Simulation summary

formula & symmetry & case & theory & remark & result \\
\hline
B20 RuGe & P213 & at 600 K & DFT-r2SCAN & - & frequency below which heat is carried (50%) 73 cm-1; frequency below which heat is carried (90%) 186 cm-1 \\
BaHo$_2$O$_4$ & Pnma & - & DFT-r2SCAN & 4f levels left out & calculated band gap 3.81 eV \\
chalcopyrite AgAlS2 & I-42d & - & DFT-r2SCAN & - & distance to the next valence band 0.23 eV \\
Hf$_3$Ru$_2$Cu & P4/mmm & - & DFT-r2SCAN & - & reflectance (450 nm) 46 %; reflectance (550 nm) 50 %; reflectance (633 nm) 53 %; reflectance (650 nm) 54 % \\
perovskite-type TmRh3B & - & - & DFT-r2SCAN & - & highest mode slope 5.9 cm-1/GPa; highest mode Gruneisen parameter 2.23; least Gruneisen parameter of modes from 50 cm-1 1.5; bulk modulus 203 GPa \\
NiCu & R-3m & - & DFT-r2SCAN & - & resistivity times mean free path along worst axis 13.7 ×10⁻¹⁶ Ω m² \\
ScIr2Si4 & Pnma & - & DFT-r2SCAN & - & permittivity at 633 nm (ε1) 10; permittivity at 633 nm (ε2) 13 \\
Sc$_3$Au$_5$ & P$\bar{6}$2m & - & DFT-r2SCAN & - & unscreened plasma energy of free electrons 3.69 eV; least unscreened plasma energy over polarisations 3.19 eV; lowest plasmon 11.50 eV; sunlight absorbed by an opaque piece 40 %; daylight through a 10 nm film 26 %; width of hyperbolic range 0.00 eV \\
bixbyite In2O3 & Ia-3 & Hf on In's site next to Mg on In's site & PBE0 & - & binding energy (positive if they attract) (Hf_In(+1) + Mg_In(0) → Hf_In–Mg_In(+1)) 0.13 eV; binding energy (positive if they attract) (Hf_In(+1) + Mg_In(-1) → Hf_In–Mg_In(0)) 0.48 eV \\
Zn7GaAl4 & P-3m1 & - & DFT-r2SCAN & - & resistivity times mean free path along worst axis 8.80 ×10⁻¹⁶ Ω m² \\
Cs$_2$LiTlCl$_6$ & Fm$\bar{3}$m & (001) plane strained biaxially by +0.5% & DFT-r2SCAN & without LO-TO splitting & highest zone-center phonon 262 cm-1 \\
Hf$_4$IrGa$_3$ & Pmm2 & - & DFT-r2SCAN & - & electrons per atom (filled shells, Ga 4p) 2.5; band centre from the Fermi level (filled shells, Ga 4p) -2.85 eV \\
CaYRhGa & Amm2 & - & DFT-r2SCAN & - & elastic constant (C44) 33.2 GPa; elastic constant (C55) 27.1 GPa; elastic constant (C66) 28.7 GPa \\
Y$_5$Sb$_2$P & Pnma & - & r2SCAN+rVV10 & - & mean Bader charge (Y) 1.31 e; mean Bader charge (Sb) -2.10 e; mean Bader charge (P) -2.37 e \\
NZP-type SrTi$_4$(PO$_4$)$_6$ & - & n-type carriers & r2SCAN with spin–orbit coupling & The electrons are so heavy that they may hop rather than move in bands, which the calculation assumes & highest power factor over relaxation time (300 K) 2.8 ×10¹⁰ W/(m K² s); highest power factor over relaxation time (600 K) 3.0 ×10¹⁰ W/(m K² s); highest power factor over relaxation time (900 K) 3.0 ×10¹⁰ W/(m K² s) \\
Hg$_{0.25}$Zn$_{0.75}$Te/GaSb heterostructure, coherently strained to (110)-oriented GaSb & - & - & HSE06 with spin–orbit coupling & this method failed a lab check: barrier for electrons & electron barrier from the first layer into the second -0.176 eV \\
VW$_{14}$Mo & Cmmm & - & DFT-r2SCAN & - & elastic constant (C11) 537 GPa; elastic constant (C12) 198 GPa; elastic constant (C13) 197 GPa; elastic constant (C22) 511 GPa; elastic constant (C23) 224 GPa; elastic constant (C33) 507 GPa \\
CoNiGa2 & P4mm & - & DFT-HSE06 & doubtful: it includes the strain energy of another functional's geometry & energy relative to the P4/mmm order with 11% unlike pairs 58.82 meV/atom \\
TiSiC$_2$ & R3m & - & DFT-PBEsol & - & hole mass (harmonic mean over directions) 1.358 m_e; shear modulus (Hill average) 63.90 GPa; Young's modulus (Hill average) 172.3 GPa; elastic constant C11 349.8 GPa; elastic constant C12 113.7 GPa \\
gadolinium pyrosilicate & C2/m & - & DFT-r2SCAN & - & isochoric specific heat at 298 K 0.395 J/(g K) \\
K$_4$NaMg$_3$F$_{12}$ & Im$\bar{3}$m & - & DFT-r2SCAN & - & interband ε2 (0.5 eV) 0.73; interband ε2 (0.75 eV) 0.34; interband ε2 (1 eV) 0.36; interband ε2 (1.25 eV) 0.06; interband ε2 (1.5 eV) 0.07; interband ε2 (2 eV) 0.02 \\
TlFeCl$_4$ & P2$_1$/m & - & DFT-HSE06 & - & sizes of the largest moments within atomic spheres (Fe) 3.93 μB; sizes of the largest moments within atomic spheres (Cl) 0.14 μB \\
Zr$_6$RhSn$_2$ & P$\bar{6}$2m & - & DFT-r2SCAN & - & states at the Fermi level per eV per atom of its element (Zr 4d) 1.07; states at the Fermi level per eV per atom of its element (Rh 4d) 0.37; states at the Fermi level per eV per atom of its element (Sn 5s) 0.011; states at the Fermi level per eV per atom of its element (Sn 5p) 0.22 \\
CaCu$_2$Au$_4$ & I4/mmm & - & DFT-r2SCAN & - & colour CIELAB (L*) 83; colour CIELAB (a*) 2; colour CIELAB (b*) 6; colour CIELAB (C*) 6 \\